Q: What does DFT (r2SCAN) give for LaMn₂B₆ (space group Immm)?
A: The worst-axis ρ_0λ is 29.8 ×10⁻¹⁶ Ω m².

Task: estimate the hybrid DFT (HSE06) result for Ag2AmBr8 (space group C2/m).
Answer: theoretical E_g (direct) 0.87 eV